With r2SCAN+rVV10, we obtain for monoclinic ZrTaS4 (C2/m) a formation energy of -1.46 eV/atom.

Calculations on a Mn atom occupying a Ta lattice site (MnTa) in orthorhombic HfTaNb6 (Amm2) (16.7% Mn) with r2SCAN meta-GGA yield a density of states within about 0.4 eV of the Fermi energy of 1.285 states/eV per atom.

Calculations on monoclinic NaTmGe2O6 (C2/c) with r2SCAN meta-GGA yield a splitting of the top two valence bands of 0.00 eV.

Calculations on trigonal WVSTe3 (P3m1) (no spin) with MGGAC yield a density of states within about 0.4 eV of the Fermi energy of 0.452 states/eV per atom.

Calculations on rhombohedral LaYO2 (R-3m) with r2SCAN meta-GGA yield a lattice parameter a of 3.853 angstrom, a c of 19.49 angstrom, a calculated density of 5.164 g/cm^3, a mean NN distance of 2.247 angstrom and an average bond length from Y to its 2 closest atoms of 2.172 angstrom.

Calculations on triclinic C23H32O6 (P1) with r2SCAN+rVV10 yield a number of electrons in occupied 2p states per C atom of 2.8, a centre of gravity of the occupied C 2p states with respect to the top of the valence band of -4.33 eV, a number of electrons in occupied 1s states per H atom of 0.7, a centre of gravity of the occupied H 1s states with respect to the top of the valence band of -4.81 eV, a number of electrons in occupied 2p states per O atom of 4.7 and a centre of gravity of the occupied O 2p states with respect to the top of the valence band of -3.43 eV.

With r2SCAN+rVV10, we obtain for monoclinic Os2OBr8 (C2/m) a net magnetic moment μ of 0.00 Bohr magnetons per atom.

With r2SCAN meta-GGA, we obtain for orthorhombic Ni2Ge (Pnma) (remark: metallic, and in good metals electrons carry most of the heat) an electronic thermal conductivity from the Wiedemann–Franz law at 300 K of 33 W/m·K, a K/μ of 3.84, a longitudinal elastic wave velocity (vl) of 5.23 km s⁻¹, a shear-wave speed cs of 2.30 km s⁻¹, a mean sound velocity vm of 2.60 km s⁻¹, a Debye characteristic temperature of 342 K and a minimum lattice thermal conductivity of 1.1 W/m·K.

With r2SCAN meta-GGA, we obtain for triclinic Chevrel phase EuMo6S8 a DOS-weighted average of E − EF over occupied S 3p states of -3.79 eV.

Calculations on monoclinic TlMn3Se5 (C2/m) with r2SCAN meta-GGA yield a calculated band gap Eg of 0.00 eV.

With r2SCAN+rVV10, we obtain for rhombohedral Mg2PdAgGeSb (R3m) a photon-energy span of the optically clear window above the lowest-lying plasmon mode of 0.00 eV, a photon-energy span of the hyperbolic band of 0.00 eV, a C* value in CIELAB colour space of 44, a lightness index L* of 56, an a* of 42 and a CIELAB yellow-blue coordinate b* of -12.

With r2SCAN meta-GGA, we obtain for orthorhombic MoRu3(001) (Pmmn) (outermost layer 2 Ru, subsurface MoRu) a work function Φ of 4.68 eV.

With r2SCAN meta-GGA, we obtain for monoclinic Ti6CSe2 (C2/m) a ratio of the two largest principal plasma energies (smaller/larger) of 0.85, a fraction of incident solar radiation absorbed by a flat surface of 44 %, a visible light transmission (VLT) at 200 nm film thickness of 0.00 %, a negative of the ratio of the real to the imaginary part of the permittivity at 555 nm of 0.00, a reflectance at 555 nm of 51 % and a ΔR between polarizations at 555 nm of 9 points.

Calculations on orthorhombic CaAg2Au (Cmcm) with r2SCAN meta-GGA yield a plasma energy ħω_p of 4.81 eV, a root-mean-square Fermi velocity of 7.90 ×10⁵ m/s, an interconnect figure of merit ρλ of 17.8 ×10⁻¹⁶ Ω m², a lowest Drude plasma frequency of 3.61 eV, a maximum plasma frequency of 5.97 eV and a best-axis ρλ of 12.6 ×10⁻¹⁶ Ω m².

Calculations on tetragonal AgCuIn2S4 (I-42m) (at 300 K) with r2SCAN meta-GGA yield a phononic part of the thermal conductivity of 2.7 W/m·K, a κL (isotopically pure) of 2.8 W/m·K, a lattice thermal conductivity including grain-boundary scattering (100 nm grains) of 1.7 W/m·K, a thermal diffusivity α (lattice only) of 1.6 mm²/s, an isochoric volumetric heat capacity of 1.68 MJ/(m³ K) and an anharmonic phonon linewidth as a percentage of phonon frequency (weighted by heat capacity) of 2.3.

Calculations on monoclinic BeP2 (P21/c) (at 600 K) with r2SCAN meta-GGA yield a grain-interior phonon thermal conductivity parallel to a at 100 nm grain size of 9.2 W/m·K, a lattice thermal conductivity κL of an individual 100 nm crystallite along the b axis of 12 W/m·K and a lattice thermal conductivity along the c axis within a single 100 nm grain of 18 W/m·K.